{"compound": "SrCa2N2 (strontium calcium nitride)", "space_group": "No. 164", "method": "DFT-r2SCAN", "conventional cell volume [Å³]": 92.70, "number of atoms in the cell": 5}
{"compound": "ordered NaMg0.5Zn0.5", "space_group": "No. 194", "method": "DFT (LDA)", "unit cell volume (8 atoms) [Å³]": 188.5, "volume per atom [Å³]": 23.56}
{"compound": "Ta2ZrVN4 (tantalum zirconium vanadium nitride)", "space_group": "No. 99", "method": "DFT-PBEsol", "remark": "not the ground state; doubtful", "unit cell volume (Z = 1) [Å³]": 83.22, "volume per atom [Å³]": 10.40}
{"compound": "L12 Ir3Nb", "method": "DFT-PBE", "cell volume V [Å³]": 60.09, "number of atoms in the cell": 4, "volume per atom [Å³]": 15.02}
{"compound": "LiAuSi2 (lithium gold silicide)", "space_group": "No. 187", "method": "DFT-r2SCAN", "unit-cell volume [Å³]": 124.6, "number of formula units Z": 1}
{"compound": "AgHg2GaTe4 (silver mercury gallium telluride)", "space_group": "No. 121", "method": "PET-OMat-S (machine-learned potential)", "unit cell volume (Z = 2) [Å³]": 548.2, "volume per atom [Å³]": 34.27}
{"compound": "Ca4Zn intermetallic", "space_group": "No. 139", "method": "SevenNet-0 (machine-learned potential)", "unit cell volume [Å³]": 351.8, "number of formula units Z": 2, "volume per atom [Å³]": 35.18}
{"compound": "PbLi2GeS4", "space_group": "No. 121", "method": "DFT (LDA)", "unit-cell volume [Å³]": 314.1, "number of formula units Z": 2}
{"compound": "Ag3BiSe3 (silver bismuth selenide)", "space_group": "No. 148", "method": "r²SCAN+rVV10", "unit cell volume (hexagonal axes) [Å³]": 1006, "number of atoms in the cell": 42}
{"compound": "β-AgLi", "space_group": "No. 221", "method": "r²SCAN+rVV10", "unit cell volume [Å³]": 30.22, "number of formula units Z": 1}
{"compound": "altaite (PbTe)", "method": "SevenNet-0 (machine-learned potential)", "cell volume V (8 atoms) [Å³]": 283.3}
{"compound": "Pt7Ni intermetallic", "space_group": "No. 225", "method": "HSEsol", "remark": "doubtful: the run may have ended in a false, metastable or unconverged electronic or spin state", "volume of the unit cell (Z = 4) [Å³]": 462.1}
{"compound": "GeInGaSe4", "space_group": "No. 119", "method": "DFT-PBE", "cell volume (Z = 2) [Å³]": 335.2}
{"compound": "KNiF2", "space_group": "P4/mmm", "method": "r²SCAN+U", "unit-cell volume [Å³]": 59.20, "number of atoms in the cell": 4, "volume per atom [Å³]": 14.80}
{"compound": "TiTcCoSn intermetallic", "space_group": "No. 216", "method": "DFT-r2SCAN", "unit cell volume (Z = 4) [Å³]": 236.3}
{"compound": "NbI4F", "space_group": "No. 87", "method": "r²SCAN+rVV10", "cell volume V (12 atoms) [Å³]": 402.5}
{"compound": "SbTe", "space_group": "No. 225", "method": "r²SCAN+rVV10", "conventional cell volume [Å³]": 246.1, "number of formula units Z": 4}
{"compound": "RbAgPuBr6 (rubidium silver plutonium bromide)", "space_group": "No. 163", "method": "r²SCAN+U", "cell volume (Z = 2) [Å³]": 700.7}
{"compound": "CsKSnO3 (cesium potassium tin oxide)", "space_group": "No. 63", "method": "DFT-r2SCAN", "unit cell volume (Z = 4) [Å³]": 475.9, "volume per atom [Å³]": 19.83}
{"compound": "GaInB2P4", "space_group": "No. 38", "method": "AM05", "cell volume V [Å³]": 264.8, "number of atoms in the cell": 16}
{"compound": "chalcopyrite AgInSe2", "space_group": "I-42d", "method": "SOGGA", "volume of the unit cell (16 atoms) [Å³]": 431.7}
{"compound": "RuPt2Ni2Si5", "space_group": "P4mm", "method": "PET-OMat-S (machine-learned potential)", "volume of the conventional unit cell [Å³]": 129.2, "number of formula units Z": 1, "volume per atom [Å³]": 12.92}
{"compound": "MoTi2C2N", "space_group": "No. 44", "method": "DFT-HSE06", "unit cell volume (Z = 2) [Å³]": 117.6, "volume per atom [Å³]": 9.799}
{"compound": "Ca6N3I2F", "space_group": "P-3m1", "method": "DFT-r2SCAN", "unit-cell volume [Å³]": 241.7, "number of atoms in the cell": 12}
{"compound": "PbBi2ZrO6", "space_group": "R3", "method": "DFT-r2SCAN", "volume of the unit cell (hexagonal axes) [Å³]": 475.0, "number of atoms in the cell": 30}
{"compound": "NH4Fe(SO4)2·2H2O", "space_group": "No. 1", "method": "r²SCAN+U+rVV10", "unit-cell volume [Å³]": 206.1, "number of formula units Z": 1}
{"compound": "LiMnF4 (lithium manganese fluoride)", "space_group": "No. 14", "method": "DFT-HSE06", "unit-cell volume (12 atoms) [Å³]": 133.3}
{"compound": "La2ReO5 (lanthanum rhenium oxide)", "space_group": "No. 87", "method": "DFT-PBEsol", "unit cell volume (32 atoms) [Å³]": 471.4}
{"compound": "rhombohedral Bi2Se3", "method": "DFT (LDA)", "cell volume (hexagonal axes) [Å³]": 410.6, "number of formula units Z": 3}
{"compound": "GaPSe3Te", "space_group": "No. 1", "method": "DFT (LDA)", "unit cell volume [Å³]": 153.7, "number of formula units Z": 1, "volume per atom [Å³]": 25.62}
{"compound": "CaAu4P2 (calcium gold phosphide)", "space_group": "No. 136", "method": "PET-MAD-S 1.6 (machine-learned potential)", "unit cell volume (14 atoms) [Å³]": 265.0}
{"compound": "V5RhZn2 intermetallic", "space_group": "No. 115", "method": "MACE-MPA-0 (machine-learned potential)", "cell volume V (8 atoms) [Å³]": 107.7, "volume per atom [Å³]": 13.46}